Computed values

Within HSE06, NiFeCrO4 spinel (space group P4_122, No. 91) is found to have a calculated direct gap Eg^dir of 3.30 eV.